r²SCAN+rVV10 gives Bi₂ErK₃S₆ (space group C2/m, #12) a DOS effective mass md* of the conduction band of 1.1 m_0, a Nc at 300 K of 3.1e+19 cm⁻³, an E_CB2 − E_CB1 of 0.98 eV, a mh of 0.99 m_0, a hole density-of-states effective mass of 6.8 m_0 and a Nv at 300 K of 4.5e+20 cm⁻³.
r²SCAN+rVV10 gives FrPbBiCl6 (space group P312) a DOS effective mass md* of the conduction band of 0.84 m_0, a Nc at 300 K of 1.9e+19 cm⁻³, an E_CB2 − E_CB1 of 0.59 eV, a mh of 23 m_0, a hole density-of-states effective mass of 19 m_0 and a Nv at 300 K of 2.1e+21 cm⁻³.
r2SCAN meta-GGA gives Li9Mg3(PO4)4F3 (space group P63) a DOS effective mass md* of the conduction band of 0.60 m_0, a Nc at 300 K of 1.2e+19 cm⁻³, an E_CB2 − E_CB1 of 0.92 eV, a mh of 9.7 m_0, a hole density-of-states effective mass of 8.0 m_0 and a Nv at 300 K of 5.7e+20 cm⁻³.
r²SCAN+rVV10 predicts that C₂₄H₂₈N₂ (space group P-1, #2) has a DOS effective mass md* of the conduction band of 2.4 m_0, a Nc at 300 K of 9.3e+19 cm⁻³, an E_CB2 − E_CB1 of 1.44 eV, a mh of 3.4 m_0, a hole density-of-states effective mass of 5.2 m_0 and a Nv at 300 K of 2.9e+20 cm⁻³.
r2SCAN meta-GGA predicts that CuCd₂As₂O₈ (space group P-1, #2) has a DOS effective mass md* of the conduction band of 21 m_0, a Nc at 300 K of 2.3e+21 cm⁻³, an energy offset of the next same-spin conduction band of 0.25 eV, a mh of 9.0 m_0, a hole density-of-states effective mass of 9.7 m_0 and a Nv at 300 K of 7.5e+20 cm⁻³.
r²SCAN+U predicts that Ba2Ni3Fe8Sb2O22 (space group C2/m) has a DOS effective mass md* of the conduction band of 2.0 m_0, a Nc at 300 K of 6.9e+19 cm⁻³, an energy offset of the next same-spin conduction band of 0.01 eV, an energy of the opposite-spin conduction band minimum above the CBM of 0.62 eV, a mh of 1.6 m_0 and a hole density-of-states effective mass of 2.2 m_0.
r²SCAN+U predicts that manganese sulfate (MnSO₄) (space group Pmn2₁, #31) has a DOS effective mass md* of the conduction band of 0.54 m_0, a Nc at 300 K of 1e+19 cm⁻³, an energy offset of the next same-spin conduction band of 0.34 eV, a mh of 6.7 m_0, a hole density-of-states effective mass of 12 m_0 and a Nv at 300 K of 1e+21 cm⁻³.
r²SCAN+rVV10 gives C₂₄H₄₀O₆ (space group P-1, #2) a DOS effective mass md* of the conduction band of 4.8 m_0, a Nc at 300 K of 2.6e+20 cm⁻³, an E_CB2 − E_CB1 of 0.05 eV, a mh of 8.4 m_0, a hole density-of-states effective mass of 9.2 m_0 and a Nv at 300 K of 7e+20 cm⁻³.
r2SCAN meta-GGA gives Zn₄Pb₂Ba₄B₁₄O₃₁ (space group P1, #1) a DOS effective mass md* of the conduction band of 2.6 m_0, a Nc at 300 K of 1.1e+20 cm⁻³, an E_CB2 − E_CB1 of 0.45 eV, a mh of 2.4 m_0, a hole density-of-states effective mass of 2.9 m_0 and a Nv at 300 K of 1.3e+20 cm⁻³.
r²SCAN+rVV10 gives In₂CuAgSe₄ (space group I-4, #82) a DOS effective mass md* of the conduction band of 0.033 m_0, a Nc at 300 K of 1.5e+17 cm⁻³, an E_CB2 − E_CB1 of 2.15 eV, a mh of 0.78 m_0, a hole density-of-states effective mass of 1.1 m_0 and a Nv at 300 K of 3e+19 cm⁻³.
r2SCAN meta-GGA predicts that Cu2SnS2 (space group Pm) has a DOS effective mass md* of the conduction band of 0.75 m_0, a Nc at 300 K of 1.6e+19 cm⁻³, an E_CB2 − E_CB1 of 1.53 eV, a mh of 0.89 m_0, a hole density-of-states effective mass of 2.1 m_0 and a Nv at 300 K of 7.7e+19 cm⁻³.
r²SCAN+rVV10 gives SrSnS2 (space group P21/c) a DOS effective mass md* of the conduction band of 0.80 m_0, a Nc at 300 K of 1.8e+19 cm⁻³, an E_CB2 − E_CB1 of 0.28 eV, a mh of 0.34 m_0, a hole density-of-states effective mass of 0.51 m_0 and a Nv at 300 K of 9.1e+18 cm⁻³.
r²SCAN+rVV10 gives PdRb₂Br₄Cl₂ (space group I4/mmm, #139) a DOS effective mass md* of the conduction band of 0.83 m_0, a Nc at 300 K of 1.9e+19 cm⁻³, an E_CB2 − E_CB1 of 0.96 eV, a mh of 1.1 m_0, a hole density-of-states effective mass of 2.4 m_0 and a Nv at 300 K of 9.1e+19 cm⁻³.
r²SCAN+rVV10 predicts that CoCsS₂ (space group C2/m, #12) has a DOS effective mass md* of the conduction band of 3.5 m_0, a Nc at 300 K of 1.6e+20 cm⁻³, an energy offset of the next same-spin conduction band of 0.00 eV, a mh of 2.5 m_0, a hole density-of-states effective mass of 4.9 m_0 and a Nv at 300 K of 2.7e+20 cm⁻³.
r²SCAN+rVV10 gives SrCaCdAsP (space group Cmc21) a DOS effective mass md* of the conduction band of 0.58 m_0, a Nc at 300 K of 1.1e+19 cm⁻³, an E_CB2 − E_CB1 of 0.28 eV, a mh of 0.50 m_0, a hole density-of-states effective mass of 0.65 m_0 and a Nv at 300 K of 1.3e+19 cm⁻³.
r2SCAN meta-GGA gives Cu₃Na₂Ge₄O₁₂ (space group P-1, #2) a DOS effective mass md* of the conduction band of 2.8 m_0, a Nc at 300 K of 1.2e+20 cm⁻³, an energy offset of the next same-spin conduction band of 0.35 eV, an energy of the opposite-spin conduction band minimum above the CBM of 0.09 eV, a mh of 4.4 m_0 and a hole density-of-states effective mass of 4.9 m_0.
r2SCAN meta-GGA gives Sr₂BrClF₂ (space group P4mm, #99) a DOS effective mass md* of the conduction band of 0.57 m_0, a Nc at 300 K of 1.1e+19 cm⁻³, an E_CB2 − E_CB1 of 0.30 eV, a mh of 5.7 m_0, a hole density-of-states effective mass of 8.2 m_0 and a Nv at 300 K of 5.8e+20 cm⁻³.
r2SCAN meta-GGA predicts that ScAgBaSeS₂ (space group Cmcm, #63) has a DOS effective mass md* of the conduction band of 1.2 m_0, a Nc at 300 K of 3.5e+19 cm⁻³, an E_CB2 − E_CB1 of 0.08 eV, a mh of 0.84 m_0, a hole density-of-states effective mass of 1.1 m_0 and a Nv at 300 K of 2.9e+19 cm⁻³.
r²SCAN+U gives TcCoSr₂O₆ (space group P-1, #2) a DOS effective mass md* of the conduction band of 6.4 m_0, a Nc at 300 K of 4.1e+20 cm⁻³, an energy offset of the next same-spin conduction band of 0.01 eV, a mh of 4.3 m_0, a hole density-of-states effective mass of 7.0 m_0 and a Nv at 300 K of 4.6e+20 cm⁻³.
r²SCAN+U gives Ti₈Sr₁₂O₂₇ (space group P-1, #2) a DOS effective mass md* of the conduction band of 3.3 m_0, a Nc at 300 K of 1.5e+20 cm⁻³, an energy offset of the next same-spin conduction band of 0.07 eV, a mh of 1.1 m_0, a hole density-of-states effective mass of 3.4 m_0 and a Nv at 300 K of 1.6e+20 cm⁻³.
r2SCAN meta-GGA gives LaP6N12H4 (space group Aem2) a DOS effective mass md* of the conduction band of 2.2 m_0, a Nc at 300 K of 8.2e+19 cm⁻³, an energy offset of the next same-spin conduction band of 0.00 eV, an energy of the opposite-spin conduction band minimum above the CBM of 0.21 eV, a mh of 2.8 m_0 and a hole density-of-states effective mass of 2.0 m_0.
r²SCAN+rVV10 predicts that ThInCsCl₆ (space group P-31c, #163) has a DOS effective mass md* of the conduction band of 22 m_0, a Nc at 300 K of 2.6e+21 cm⁻³, an E_CB2 − E_CB1 of 0.00 eV, a mh of 18 m_0, a hole density-of-states effective mass of 20 m_0 and a Nv at 300 K of 2.3e+21 cm⁻³.
r²SCAN+rVV10 gives Cs2PtI6 (space group Fm-3m) a DOS effective mass md* of the conduction band of 0.74 m_0, a Nc at 300 K of 1.6e+19 cm⁻³, an E_CB2 − E_CB1 of 1.14 eV, a mh of 1.1 m_0, a hole density-of-states effective mass of 4.1 m_0 and a Nv at 300 K of 2.1e+20 cm⁻³.
r²SCAN+rVV10 gives C₉H₈N₂O₇S (space group P-1, #2) a DOS effective mass md* of the conduction band of 3.0 m_0, a Nc at 300 K of 1.3e+20 cm⁻³, an E_CB2 − E_CB1 of 0.40 eV, a mh of 9.8 m_0, a hole density-of-states effective mass of 9.3 m_0 and a Nv at 300 K of 7.1e+20 cm⁻³.
r2SCAN meta-GGA predicts that ordered Y₂CSe₀.₅S₀.₅ (space group P-6m2, #187) has a DOS effective mass md* of the conduction band of 0.87 m_0, a Nc at 300 K of 2e+19 cm⁻³, an E_CB2 − E_CB1 of 0.44 eV, a mh of 0.48 m_0, a hole density-of-states effective mass of 0.73 m_0 and a Nv at 300 K of 1.6e+19 cm⁻³.
r2SCAN meta-GGA predicts that RbNbF6 (space group R-3) has a DOS effective mass md* of the conduction band of 27 m_0, a Nc at 300 K of 3.5e+21 cm⁻³, an E_CB2 − E_CB1 of 0.00 eV, a mh of 25 m_0, a hole density-of-states effective mass of 29 m_0 and a Nv at 300 K of 4e+21 cm⁻³.
r²SCAN+rVV10 predicts that PaHTeS (space group R3m, #160) has a DOS effective mass md* of the conduction band of 19 m_0, a Nc at 300 K of 2.1e+21 cm⁻³, an E_CB2 − E_CB1 of 0.15 eV, a mh of 1.3 m_0, a hole density-of-states effective mass of 3.8 m_0 and a Nv at 300 K of 1.9e+20 cm⁻³.
r2SCAN meta-GGA gives PuPdBa₂O₆ (space group Fm-3m, #225) a DOS effective mass md* of the conduction band of 3.0 m_0, a Nc at 300 K of 1.3e+20 cm⁻³, an energy offset of the next same-spin conduction band of 0.64 eV, a mh of 0.66 m_0, a hole density-of-states effective mass of 1.3 m_0 and a Nv at 300 K of 3.6e+19 cm⁻³.
r²SCAN+rVV10 gives PaKP₂ (space group R-3m, #166) a DOS effective mass md* of the conduction band of 11 m_0, a Nc at 300 K of 9.2e+20 cm⁻³, an E_CB2 − E_CB1 of 0.12 eV, a mh of 2.0 m_0, a hole density-of-states effective mass of 12 m_0 and a Nv at 300 K of 9.9e+20 cm⁻³.
r2SCAN meta-GGA gives Sr4Al6O12Se (space group I-43m) a DOS effective mass md* of the conduction band of 0.42 m_0, a Nc at 300 K of 6.7e+18 cm⁻³, an E_CB2 − E_CB1 of 1.79 eV, a mh of 30 m_0, a hole density-of-states effective mass of 32 m_0 and a Nv at 300 K of 4.6e+21 cm⁻³.
r²SCAN+rVV10 predicts that VKOCl₄ (space group C2, #5) has a DOS effective mass md* of the conduction band of 9.2 m_0, a Nc at 300 K of 7e+20 cm⁻³, an E_CB2 − E_CB1 of 1.15 eV, a mh of 3.8 m_0, a hole density-of-states effective mass of 10 m_0 and a Nv at 300 K of 8.1e+20 cm⁻³.
r2SCAN meta-GGA predicts that Al₃O₇P (space group R3m, #160) has a DOS effective mass md* of the conduction band of 0.44 m_0, a Nc at 300 K of 7.3e+18 cm⁻³, an E_CB2 − E_CB1 of 3.29 eV, a mh of 3.0 m_0, a hole density-of-states effective mass of 6.7 m_0 and a Nv at 300 K of 4.3e+20 cm⁻³.